Calculations on AgAuN2O6 in P2, #3 with DFT-PBEsol yield a unit-cell volume (Z = 1) of 131.8 Å³. Calculations on Sb3OTe3 in P6_3/m, #176 with r2SCAN+rVV10 yield a unit cell volume of 422.8 Å³ and a number of atoms in the cell of 14. Calculations on EuAg2 in Imma with DFT-r2SCAN yield a unit cell volume of 290.6 Å³ and a number of atoms in the cell of 12. With DFT-PBEsol, we obtain for ZrOs in Pm-3m, #221 a unit cell volume (Z = 1) of 34.24 Å³. Calculations on CoPt2Al in R3m, #160 with DFT-PBEsol yield a unit cell volume (hexagonal axes) of 163.3 Å³ and a number of formula units Z of 3. With DFT-r2SCAN, we obtain for A15 Cr3Si a volume of the conventional unit cell (8 atoms) of 89.46 Å³. Calculations on NbFe4Si2 in P4_2/mnm, #136 with DFT-r2SCAN yield a unit cell volume of 178.1 Å³ and a number of formula units Z of 2. Calculations on Ag2HfSO6 in Fm-3m with DFT-PBEsol yield a unit cell volume of 414.6 Å³ and a number of formula units Z of 4. Calculations on Zn7PtTa16O48 in C2/m, #12 with r2SCANh yield a conventional cell volume (Z = 2) of 1655 Å³ and a volume per atom of 11.49 Å³. With PET-OMat-S (machine-learned potential), we obtain for In2NP in R3m a unit cell volume (hexagonal axes, 12 atoms) of 252.4 Å³. Calculations on TiGe2O6 in Pmn2_1, #31 with DFT-r2SCAN yield a volume of the unit cell (Z = 2) of 174.1 Å³ and a volume per atom of 9.670 Å³. With PET-OMat-S (machine-learned potential), we obtain for InAu5Al in P4/mmm, #123 a cell volume V of 132.1 Å³ and a number of atoms in the cell of 7.